1. rhombohedral Y3InO6 (R-3, rhombohedral), electron carriers: HSE06 with spin–orbit coupling (PF/τ)_max (300 K) 2.8 ×10¹⁰ W/(m K² s), (PF/τ)_max (600 K) 7.6 ×10¹⁰ W/(m K² s), (PF/τ)_max (900 K) 13 ×10¹⁰ W/(m K² s)
2. trigonal BaAg2Se2 (P-3m1, trigonal), free holes: r²SCAN with spin–orbit coupling (remark: The undoped crystal's own electrons and holes change the coefficient by 10 μV/K or more up to 10¹⁸ per cm³ at 900 K, and the second set's often at heavier doping and lower temperature too. Those values hang on the gap, and on giving electrons and holes the same relaxation time. r2SCAN usually makes a gap too narrow. HSE06 gives these bands a gap of 1.50 eV) (PF/τ)_max (300 K) 11 ×10¹⁰ W/(m K² s), (PF/τ)_max (600 K) 37 ×10¹⁰ W/(m K² s), (PF/τ)_max (900 K) 65 ×10¹⁰ W/(m K² s)